First-principles data

We ran DFT-r2SCAN on B2 MgAu in Pm-3m and found that its cell volume V is 34.98 Å³, its number of formula units Z is 1 and its volume per atom is 17.49 Å³.
When SnNS3 in R-3, #148 is calculated with r2SCAN+rVV10, the volume of the unit cell (hexagonal axes, 30 atoms) is 599.4 Å³.
We ran DFT-PBEsol on Be2Pt2LaC in I4/mmm, #139 and found that its conventional cell volume is 174.4 Å³, its number of atoms in the cell is 12 and its volume per atom is 14.53 Å³.
When Rh12Ba2Si7 in P-6, #174 is calculated with DFT-r2SCAN, the unit cell volume (21 atoms) is 326.6 Å³.
When Ni2MnCo2Fe5 in P4/mmm, #123 is calculated with PET-OMat-S (machine-learned potential), the volume of the unit cell (10 atoms) is 113.6 Å³ and the volume per atom is 11.36 Å³.
We ran rigid-ion Morse (force field) on orthorhombic TiCaO3 and found that its cell volume is 224.7 Å³ and its number of formula units Z is 4.
When Mn2LaNaO6 in Pmma, #51 is calculated with r2SCAN+U, the unit cell volume (Z = 2) is 213.8 Å³ and the volume per atom is 10.69 Å³.
When MnFePd3Ni3 in Pmm2 is calculated with DFT-PBEsol, the volume of the unit cell (8 atoms) is 100.2 Å³ and the volume per atom is 12.53 Å³.